monoclinic CsPbNpTe3 in P21/m, monoclinic / r²SCAN+rVV10 / site moments (Np): 3.83 μB
In3NpF7 in Cm / r2SCAN / site moments (Np): 2.54 μB
orthorhombic FrNiFeF6 in Imma, orthorhombic / r²SCAN+U / site moments (Ni): -1.73 μB / site moments (Fe): 4.07 μB
KSrUCl6 in P-31c / r²SCAN+U / site moments (U): 2.72 μB
cubic Rb2UBr6 in Fm-3m, cubic / r²SCAN+U / site moments (U): 1.96 μB
rhombohedral Rb3Pu3TaSe8 in R-3m, rhombohedral / r²SCAN+rVV10 / site moments (Pu): 4.86 μB / site moments (Ta): 0.55 μB
tetragonal Cr2Ni9Al in P4/mmm, tetragonal / r2SCAN / site moments (Cr): 2.52 μB
orthorhombic La3FeGe2 in Pnma, orthorhombic / r2SCAN / site moments (Fe): 2.69 μB
trigonal TlGd(SeO4)2 in P-3m1, trigonal / r2SCAN / site moments (Gd): 6.85 μB
rhombohedral MnAl2Sb2(PO4)6 in R-3, rhombohedral / r²SCAN+U / site moments (Mn): 4.43 μB
CrUMoO6 in P-31c / r²SCAN+U / site moments (Cr): 2.41 μB / site moments (U): 0.28 μB / site moments (Mo): 1.78 μB
triclinic Cs5Np2F12 in P-1, triclinic / r²SCAN+U / site moments (Np): 3.04 μB
hexagonal ScZnAl in P63/mmc, hexagonal / r2SCAN / site moments (Sc): 0.12 μB
cubic NbNi4Rh in F-43m, cubic / r2SCAN / site moments (Nb): -0.12 μB / site moments (Ni): 0.43 μB / site moments (Rh): 0.46 μB
rhombohedral Tl2ScNb6Cl18 in R-3, rhombohedral / r2SCAN / site moments (Nb): 0.10 μB
cubic Cu2MgO4 in Fd-3m, cubic / r2SCAN / site moments (Cu): 1.04 μB / site moments (O): 0.45 μB
EuZn2P2 in P-3m1 / r2SCAN / site moments (Eu): 6.79 μB
cubic Np2N3 in Ia-3, cubic / r2SCAN / site moments (N): -0.20 μB
Rb3PuF6 in P21/c / r²SCAN+U / site moments (Pu): 4.37 μB
tetragonal YScP in I4/mmm, tetragonal / r2SCAN / site moments (Y): 0.19 μB / site moments (Sc): 0.44 μB
monoclinic CsAgMnTe3 in P21/m, monoclinic / r²SCAN+rVV10 / site moments (Mn): 3.79 μB
tetragonal Sc2NbCo5B2 in P4/mbm, tetragonal / r2SCAN / site moments (Sc): -0.18 μB / site moments (Nb): -0.08 μB / site moments (B): -0.05 μB
monoclinic Ba2CePaP4 in P2/m, monoclinic / r²SCAN+rVV10 / site moments (Ce): 0.82 μB
monoclinic AgAm2Cl8 in C2/m, monoclinic / r²SCAN+rVV10 / site moments (Ag): -0.31 μB / site moments (Am): 5.73 μB
rhombohedral K3Pu3SbSe8 in R-3m, rhombohedral / r²SCAN+rVV10 / site moments (Pu): 4.62 μB
monoclinic SrAg2RhF8 in P2/m, monoclinic / r2SCAN / site moments (Ag): 0.20 μB / site moments (Rh): 0.25 μB
L21 Ni2MnGe / r2SCAN / site moments (Ni): 0.31 μB / site moments (Mn): 3.68 μB
NaLi2TiBr6 in P1 / r²SCAN+U+rVV10 / site moments (Ti): 0.89 μB
monoclinic Tl2PaSb2S6 in C2/m, monoclinic / r²SCAN+rVV10 / site moments (Pa): 0.92 μB
orthorhombic Ce2Pt8P in Amm2, orthorhombic / r2SCAN / site moments (Ce): 0.91 μB
rhombohedral K4Ce3HfSe8 in R-3m, rhombohedral / r²SCAN+rVV10 / site moments (Ce): 1.07 μB / site moments (Hf): 0.20 μB
monoclinic Hf4Mn2In5 in P2/m, monoclinic / r2SCAN / site moments (Mn): 2.83 μB